First-principles data

* orthorhombic Al6TaW2 [C222, no. 21]: r²SCAN+rVV10 volume 15.5 Å³ per atom
* tetragonal Co8Ge [I4/mmm, no. 139], (100) surface, terminated by a half layer of Co2Ge, with Co beneath: DFT-r2SCAN outer atoms move out from slab middle (Co) -0.22 Å, outer atoms move out from slab middle (Ge) 0.00 Å
* hexagonal Ga3Ge2RuSc3 [P-62m, no. 189]: DFT-r2SCAN resistivity from phonons at 300 K (in the basal plane) 70.80 μΩ cm, resistivity from phonons at 300 K (along c) 36.16 μΩ cm, electron-phonon coupling constant λ 0.231, electrons' mean free path at 300 K 7.169 nm
* Mo2Co21B6 [Fm-3m]: DFT-r2SCAN plasma frequency 2.42 eV, rms Fermi velocity 1.68 ×10⁵ m/s, resistivity times mean free path 18.2 ×10⁻¹⁶ Ω m², spin polarisation of current 49 %